Computed values

At the GGA-PBEsol level, PtPdSi [C2/m, no. 12] shows a conventional cell volume of 182.3 Å³ and a number of atoms in the cell of 12. According to r²SCAN, AlPO4·H2O [P1] has a conventional cell volume (Z = 1) of 98.55 Å³. According to PET-OMat-S (machine-learned potential), GaAl2N3 [P3m1, no. 156] has a conventional cell volume (6 atoms) of 66.09 Å³. According to PBE+D3(BJ), 15R-ZnS [R3m] has a conventional cell volume (hexagonal axes) of 587.1 Å³ and a number of formula units Z of 15. According to CHGNet 0.3.0 (machine-learned potential), AuAgCl6 [R-3] has a conventional cell volume (hexagonal axes, 24 atoms) of 586.7 Å³. According to r²SCAN, scheelite GdTaO4 has a conventional cell volume of 306.4 Å³ and a number of atoms in the cell of 24. At the GGA-PBEsol level, Al6C3SeS2 [P31m, no. 157] shows a conventional cell volume of 189.8 Å³, a number of atoms in the cell of 12 and a volume per atom of 15.82 Å³. At the r²SCAN level, Si4C3Ge [Pmn2_1, no. 31] shows a conventional cell volume of 200.1 Å³, a number of formula units Z of 2 and a volume per atom of 12.50 Å³. At the AM05 level, Ge3Si [P3m1, no. 156] shows a conventional cell volume of 89.17 Å³ and a number of formula units Z of 1. According to r2SCAN+rVV10, C8H14MgN4O8 [P21/c] has a conventional cell volume (Z = 2) of 613.2 Å³. According to r²SCAN, MnAuAl [P6_3/mmc, no. 194] has a conventional cell volume (Z = 2) of 95.10 Å³. At the GGA-PBEsol level, Hf4AuZnN2 [P-6m2, no. 187] shows a conventional cell volume (8 atoms) of 123.1 Å³.